Formula	Space group	System	Method	Remark	E_surf [J m-2]
Tl4MoO5	#198	(1 1 0) facet	r2SCAN meta-GGA	-	0.11
Sr2AlGeP	#11	(0 1 0) facet, d_slab = 12.7 Å	GGA-PBEsol	-	0.85
Si2BP	#122	(1 0 1) facet	r2SCAN meta-GGA	-	1.81
La3CrWO6S3	#176	(10-10) facet, top layer a half-occupied layer of Cr, then S	r2SCAN meta-GGA	-	1.22
PbAl2TiO6	#15	(0 0 1) facet, d_slab = 8.3 Å	vdW-DF-C09	doubtful: it includes the strain energy of another functional's geometry	1.28
LiAlSnSe4	#82	(1 1 0) facet	r²SCAN+rVV10	-	0.65
BiIn3Te2	#164	(01-11) facet	r²SCAN+rVV10	-	0.50
CoFeV6N8	P3m1	(0001) surface	r2SCAN meta-GGA	-	2.15
Zn4Ti3Ge3O16	P-1	(100) surface	r2SCAN meta-GGA	-	1.33
Na4Li7Cu3SnTe9	#20	(7 1 0) facet	r2SCAN meta-GGA	perhaps lowered by a distortion	0.34
Os2Ge3	#60	(0 2 1) facet	r2SCAN meta-GGA	-	1.77
Cd2PF	#141	(1 0 0) facet	r²SCAN+rVV10	-	0.60